{"formula": "monoclinic MoNSc2", "sg": "P21/m", "xc": "DFT-r2SCAN", "volume [Å³/atom]": 15.4}
{"formula": "cubic BaZrO3", "sg": "Pm-3m", "case": "Li substituting for Zr, 1 in 8", "xc": "DFT-r2SCAN", "lattice parameter a [angstrom]": 4.201, "average distance from the dopant site to its 6 nearest neighbors [angstrom]": 2.153, "relative change in volume per atom [%]": -0.315}
{"formula": "Hg4CdF12", "sg": "I4/mmm", "xc": "DFT-r2SCAN", "volume [Å³/atom]": 17.8}
{"formula": "hexagonal MoSe2(0001)/hexagonal Al5C3N(0001) junction", "xc": "r2SCAN+rVV10 with HSE06 band edges", "valence band step from the substrate to the film [eV]": -0.463, "conduction band step from the substrate to the film [eV]": -1.36}